First-principles data

monoclinic BaTi8O16 (C2/c) | r²SCAN+U | K0 134 GPa
monoclinic InGa6As4Sb3 (Cm) | PET-OMat-S (machine-learned potential) | K0 50 GPa
monoclinic Bi2CuSbO6 (P2_1/c) | DFT (r2SCAN) | K0 76 GPa
Li2Zr7S9 (P3m1) | DFT (PBEsol) | K0 102 GPa
Mg8PtSn2 (Immm) | DFT (r2SCAN) | K0 50 GPa
orthorhombic HfZrNi (Fmmm) | DFT (r2SCAN) | K0 132 GPa
tetragonal Ca2RhPt3Al4 (P-4m2) | DFT (r2SCAN) | K0 117 GPa
cubic MgHf3N4 (Pm-3m) | DFT (PBEsol) | K0 259 GPa
orthorhombic RbAuPo (Pmma) | r²SCAN+rVV10 | K0 19 GPa
NbTi2MoB4 (Amm2) | DFT (PBEsol) | K0 263 GPa
orthorhombic V4C3 (Cmmm) | GFN1-xTB (tight binding) | K0 171 GPa
monoclinic ordered NiGe0.25Si0.75 (Pm) | DFT (r2SCAN) | K0 172 GPa
MgTi3N4 (Cmmm) | DFT (r2SCAN) | K0 261 GPa
BaZrAs2O8 (P-3m1) | PBEsol0 | K0 66 GPa
monoclinic Ba2In3Sn (Cm) | DFT (r2SCAN) | K0 33 GPa
tetragonal La2IrPdAs2O2 (P-4m2) | DFT (r2SCAN) | K0 94 GPa